* Ca2Ni2GaC [Immm], neutral C vacancy, 24-atom cell: r2SCAN+rVV10 density of states within about 0.4 eV of the Fermi level 0.448 states/eV per atom
* monoclinic hafnia [P2_1/c], defect pair of carbon substituting for oxygen and tungsten substituting for hafnium: HSE06 (remark: the host may rearrange around C_O–W_Hf(+7); C_O–W_Hf(+7) may not be converged; C_O–W_Hf can rearrange into a lower defect) binding energy (positive if they attract) (C_O(+5) + W_Hf(+2) → C_O–W_Hf(+7)) -1.20 eV
* TiFePd14 [P4/mmm]: r2SCAN mean Bader charge (Ti) 1.61 e, mean Bader charge (Fe) 0.88 e, mean Bader charge (Pd) -0.18 e
* MgHg2Cd2Te5 [I-4m2], conduction electrons: r2SCAN + SOC (remark: The undoped crystal's own electrons and holes change the coefficient by 10 μV/K or more up to 10¹⁸ per cm³ at 900 K, and the second set's often at heavier doping and lower temperature too. Those values hang on the gap, and on giving electrons and holes the same relaxation time. r2SCAN usually makes a gap too narrow. HSE06 gives these bands a gap of 0.77 eV) Seebeck coefficient at 900 K (doping 1e+18 per cm³) -240 μV/K, Seebeck coefficient at 900 K (doping 1e+19 per cm³) -152 μV/K, Seebeck coefficient at 900 K (doping 1e+20 per cm³) -57 μV/K
* La2RuAgC [P4/mmm]: HSE06 density of states within about 0.4 eV of the Fermi level 0.403 states/eV per atom
* La1.5Bi0.5Sn2O7 [Fd-3m], random solid solution: r2SCAN mixing energy -5.9 meV/atom, interaction parameter -0.172 eV per shared site, density 7.14 g/cm³, volume above Vegard's law 0.5 %
* BaPdF4 [I4/mcm]: r2SCAN vibrational free energy (50 K) 42 meV/atom, vibrational free energy (100 K) 38 meV/atom, vibrational free energy (200 K) 21 meV/atom, vibrational free energy (298 K) -6 meV/atom, vibrational free energy (600 K) -128 meV/atom, vibrational free energy (1000 K) -348 meV/atom
* Rb3Sr2SbO6 [C2/m]: r2SCAN shifted to the HSE06 gap refractive index at 589 nm (perpendicular to the ab plane) 1.80, refractive index at 589 nm (along a) 1.81, refractive index at 589 nm (along b) 1.82
* BeCdGe2P4 [I-4]: r2SCAN mean electron mass 0.27 m_e
* fergusonite lutetium tantalate [C2/c], under biaxial strain of -2.4% in the (001) plane, other dimensions fixed: r2SCAN50+SOC calculated band gap 9.1 eV
* FeAuAl2 [P4/mmm]: r2SCAN field gradient Vzz (Fe) 2.64 ×10²¹ V/m², field gradient's asymmetry (Fe) 0.00, field gradient Vzz (Al) 0.58 ×10²¹ V/m², field gradient's asymmetry (Al) 0.00, quadrupole coupling size (Al) 2.04 MHz, highest NQR line (Al) 0.612 MHz
* VOF3 [P21/c], O on F's site, site 4e at 0.15 0.64 0.05: r2SCAN+rVV10 with HSE06 band edges zero phonon line (hole capture at charge -1) 3.15 eV, relaxation energy (hole capture at charge -1) 1.00 eV, mean phonon energy (hole capture at charge -1) 59 meV, lower bound on the Huang Rhys factor (hole capture at charge -1) 17.0, classical barrier to nonradiative capture (hole capture at charge -1) 1.16 eV, emission peak if radiative (hole capture at charge -1) 2.15 eV
* Sc6UO12 [R-3]: r2SCAN energy of formation -3.7 eV/atom
* rubidium tetrafluoroborate (RbBF4) [Pnma], conduction electrons: r2SCAN + SOC Seebeck coefficient at 300 K (doping 1e+18 per cm³) -422 μV/K, Seebeck coefficient at 300 K (doping 1e+19 per cm³) -230 μV/K, Seebeck coefficient at 300 K (doping 1e+20 per cm³) -77 μV/K
* Sr2BeP2 [Cmc2_1]: r2SCAN energy of formation -1.1 eV/atom
* Mn2FePt [I-4m2]: r2SCAN unscreened plasma energy of free electrons 4.47 eV, least unscreened plasma energy over polarisations 4.15 eV, lowest plasmon 11.22 eV, sunlight absorbed by an opaque piece 44 %, daylight through a 10 nm film 17 %, width of hyperbolic range 0.00 eV